First-principles data

Ta$_6$CP$_5$ (space group P2/m, No. 10) was studied in PBEsol, where its cell volume equals 181.4 Å³, its number of atoms in the cell equals 12 and its volume per atom equals 15.12 Å³.
Within HSE06, PbBiCuTe$_3$ (lead bismuth copper telluride) (space group Pnma, No. 62) is found to have a cell volume of 738.5 Å³ and a number of atoms in the cell of 24.
Within revPBE+D3, InI (indium(I) iodide) (space group Cmcm, No. 63) is found to have a cell volume of 284.1 Å³ and a number of atoms in the cell of 8.
Within PBE, BaPd2Bi2 (space group P4/mmm) is found to have a cell volume of 146.0 Å³ and a number of formula units Z of 1.
Within MACE-MPA-0 (machine-learned potential), Rb2SeSO5 (space group P1) is found to have a cell volume of 206.7 Å³ and a number of formula units Z of 1.
Within r2SCAN, Cd$_3$Sb$_2$O$_8$ (space group I4$_1$/a, No. 88) is found to have a cell volume (Z = 8) of 1338 Å³.
Ti3MoSi4 (space group Pm) was studied in MACE-MPA-0 (machine-learned potential), where its cell volume (Z = 1) equals 116.4 Å³.
Within MEAM (force field), CsCl-type MgY is found to have a cell volume (Z = 1) of 53.22 Å³.
Within LC-ωPBE, TlLiHgTe$_2$ (thallium lithium mercury telluride) (space group I$\bar{4}$m2, No. 119) is found to have a cell volume (Z = 2) of 294.4 Å³.
B2CS (space group I-42d) was studied in r²SCAN+rVV10, where its cell volume equals 140.6 Å³, its number of atoms in the cell equals 16 and its volume per atom equals 8.790 Å³.
Within r2SCAN, Pt$_3$Pb$_2$Te$_2$ (platinum lead telluride) (space group R$\bar{3}$m, No. 166) is found to have a cell volume (hexagonal axes, 21 atoms) of 502.5 Å³ and a volume per atom of 23.93 Å³.
Within rigid-ion Morse (force field), rutile SnO2 (space group P42/mnm) is found to have a cell volume (6 atoms) of 71.80 Å³.
Within r2SCAN, BaNiCuSi (barium nickel copper silicide) (space group P$\bar{6}$m2, No. 187) is found to have a cell volume of 163.4 Å³ and a number of atoms in the cell of 8.
TiNb$_2$Mo$_3$ intermetallic (space group Amm2, No. 38) was studied in PET-MAD-S 1.6 (machine-learned potential), where its cell volume equals 199.4 Å³ and its number of formula units Z equals 2.
CsK$_3$ intermetallic (space group Fm$\bar{3}$m, No. 225) was studied in r2SCAN, where its cell volume equals 1376 Å³, its number of formula units Z equals 4 and its volume per atom equals 86.03 Å³.
Within r2SCAN, DyPtAu intermetallic (space group Cmcm, No. 63) is found to have a cell volume (Z = 4) of 240.5 Å³.